Calculated properties

We ran r2SCAN on Ga2 O6 Sr3 (No. 139) (calculated at 300 K) and found that its cubic-to-harmonic force ratio in percent at classical thermal displacements is 16, its percentage share of four-phonon interactions in the scattering of heat-conducting phonons is 7 and its percentage contribution of tunneling to thermal conductivity is 10.

When CaRu2Al10 (Cmcm) is calculated with r2SCAN, the N_3d(EF) of Ca in states/(eV·Ca atom) is 0.26, the N_4d(EF) of Ru in states/(eV·Ru atom) is 0.41 and the N_3p(EF) of Al in states/(eV·Al atom) is 0.22.